Crystal, Space group, System, Functional, Isomer shift against EuF3 (Eu) [mm/s], Quadrupole coupling (Eu) [mm/s], Field gradient Vzz (Eu) [×10²¹ V/m²], Field gradient's asymmetry (Eu)
EuCr2B6, "Immm, #71", Eu-151 Moessbauer spectrometry, r2SCAN, -5.2, -13.31, -10.6, 0.92
EuMnSbF, "P4/nmm, #129", Eu-151 Moessbauer spectrometry, r2SCAN, -13.2, 7.62, 6.06, 0.22